First-principles data

Formula	Symmetry	Theory	Result
BiAsO3	No. 2	a fit to the RPA's screening (on r2SCAN's bands)	range-separation parameter μ 1.30 Å⁻¹
PtSnTe	P213	r²SCAN	high-frequency dielectric constant ε∞ 28.8; ε0 − ε∞ 8.10; refraction index 5.37; refractive index anisotropy (Δn) 0.000; sub-bandgap reflectance 0.471; electronic polarisability 15.1 Å³ per formula unit
VBa2RbF8	No. 10	HSE	calculated electronic band gap 3.70 eV
BaYGe2	Pmmn	r²SCAN	heat of formation -0.78 eV per atom